Calculations on monoclinic Sc2SbFeO6 (Cm, #8) with PBEsol yield a conventional cell volume (Z = 2) of 319.9 Å³.

Calculations on monoclinic InTl3K2Cl6 (C2, #5) with r²SCAN+SOC yield a conventional cell volume of 776.4 Å³ and a number of atoms in the cell of 24.

Calculations on rhombohedral Al2Ga3Sb3As2 (R3m, #160) with LDA yield a conventional cell volume (hexagonal axes) of 773.6 Å³ and a number of formula units Z of 3.

With r2SCAN, we obtain for NaCa3CoO6 (C2) a conventional cell volume (Z = 2) of 295.5 Å³.

With r2SCAN, we obtain for orthorhombic ZnHg2CdTe4 (Pmm2, #25) a conventional cell volume of 268.5 Å³ and a number of atoms in the cell of 8.

Calculations on orthorhombic ordered Si0.5Ge0.5 (Pmma, #51) with PET-MAD-S 1.6 (machine-learned potential) yield a conventional cell volume of 85.58 Å³ and a number of atoms in the cell of 4.

Calculations on IrGaAl2 (Cmcm) with BEEF-vdW yield a conventional cell volume of 250.8 Å³ and a number of formula units Z of 4.

Calculations on monoclinic Li11Ge2Si2 (C2/m, #12) with r²SCAN+rVV10 yield a conventional cell volume of 443.7 Å³, a number of atoms in the cell of 30 and a volume per atom of 14.79 Å³.

With PET-OMat-S (machine-learned potential), we obtain for rhombohedral WTiCN (R3m, #160) a conventional cell volume (hexagonal axes) of 122.4 Å³ and a number of atoms in the cell of 12.

Calculations on cubic Pd3Ca (Pm-3m, #221) with r2SCAN yield a conventional cell volume (Z = 1) of 68.32 Å³.

With r2SCAN, we obtain for tetragonal ZnIr2Li4Ge (P-4m2, #115) a conventional cell volume of 104.2 Å³ and a number of atoms in the cell of 8.

Calculations on monoclinic Sn5Cu8Mg11Sb6 (C2, #5) with r2SCAN yield a conventional cell volume (60 atoms) of 1266 Å³.

With PET-MAD-S 1.6 (machine-learned potential), we obtain for alpha-Sc a conventional cell volume (2 atoms) of 50.46 Å³ and a volume per atom of 25.23 Å³.

Calculations on orthorhombic MgSiN2 (Pna2_1, #33) with SevenNet-l3i5 (machine-learned potential) yield a conventional cell volume (16 atoms) of 173.7 Å³.

Calculations on orthorhombic Rh5Hf2Sc (Pbam, #55) with r2SCAN yield a conventional cell volume (Z = 2) of 254.2 Å³.

Calculations on orthorhombic Al4Ag4CaSr (Imma, #74) with PBEsol yield a conventional cell volume (40 atoms) of 831.6 Å³ and a volume per atom of 20.79 Å³.